{"formula": "SnIn₃K₃S₈", "sg": "R-3m", "xc": "DFT-HSE06", "calculated bandgap [eV]": 2.33}
{"formula": "CeLiK₂Cl₆", "sg": "P2₁/c", "xc": "DFT-HSE06", "calculated bandgap [eV]": 4.85}
{"formula": "CoTl₂F₆", "sg": "C2/m", "xc": "DFT-HSE06", "calculated bandgap [eV]": 0.28}
{"formula": "AuUSb₂", "sg": "P4/nmm", "xc": "HSEsol", "calculated bandgap [eV]": 0.00}
{"formula": "GaMnNd₃S₇", "sg": "P6₃", "xc": "DFT-HSE06", "remark": "4f levels left out", "calculated bandgap [eV]": 2.84}
{"formula": "ferroelectric lithium tantalate", "sg": "R3c", "xc": "DFT-HSE06", "calculated bandgap [eV]": 5.43, "measured": "band gap 4.7 eV"}
{"formula": "Ag₂Mg₂Ca", "sg": "I4/mmm", "case": "-1% biaxial strain in the (100) plane", "xc": "DFT-PBEsol", "calculated bandgap [eV]": 0.00}
{"formula": "Cd₃MgBr₈", "sg": "R-3m", "xc": "DFT-HSE06", "calculated bandgap [eV]": 4.16}
{"formula": "Al₂RaBr₆", "sg": "R3", "xc": "MS1", "calculated bandgap [eV]": 3.97}
{"formula": "BiTb₂O₂", "sg": "I4/mmm", "xc": "DFT-r2SCAN", "remark": "4f levels left out", "calculated bandgap [eV]": 0.00}
{"formula": "Rb4NaLu3Ta2O12", "sg": "P2", "xc": "r2SCANh", "calculated bandgap [eV]": 5.01}
{"formula": "GaCoMg", "sg": "I4mm", "xc": "DFT-HSE06", "calculated bandgap [eV]": 0.00}
{"formula": "Bi₄AgF₁₃", "sg": "I-4", "xc": "GW (G0W0 from r2SCAN)", "calculated bandgap [eV]": 6.97}
{"formula": "Lu₄S", "sg": "R-3m", "xc": "DFT (LDA)", "calculated bandgap [eV]": 0.00}
{"formula": "GaInS₂", "sg": "Pnma", "xc": "DFT-HSE06", "calculated bandgap [eV]": 2.42}
{"formula": "TbNaF₄", "sg": "I4₁/amd", "xc": "DFT-HSE06", "remark": "4f levels left out", "calculated bandgap [eV]": 9.22}
{"formula": "AgCu₃", "sg": "I4/mmm", "case": "on the lattice of Cu3In", "xc": "DFT-HSE06", "calculated bandgap [eV]": 0.00}
{"formula": "Bi₂Ba₅OSe", "sg": "P4/mmm", "xc": "HSE03", "calculated bandgap [eV]": 0.91}
{"formula": "Ba₃Si₄S", "sg": "I4/mcm", "xc": "HSE06 with spin-orbit coupling", "calculated bandgap [eV]": 1.18}
{"formula": "C₆H₁₇Ag₂N₃O₅S₂", "sg": "P2₁", "xc": "r2SCAN+rVV10", "calculated bandgap [eV]": 2.53}
{"formula": "PtSnS₂Se₂", "sg": "Cm", "case": "atomically thin sheet, 1 layer", "xc": "HISS", "calculated bandgap [eV]": 2.02}
{"formula": "C₁₀H₆Cl₂N₂S₂", "sg": "P-1", "case": "at 4 GPa", "xc": "GW (G0W0 from r2SCAN)", "calculated bandgap [eV]": 3.71}
{"formula": "CoGeAsO₆", "sg": "C2/c", "xc": "DFT-HSE06", "calculated bandgap [eV]": 2.21}
{"formula": "Al₃As₂Sb", "sg": "P3m1", "case": "at 4 GPa", "xc": "DFT-PBEsol", "calculated bandgap [eV]": 0.41}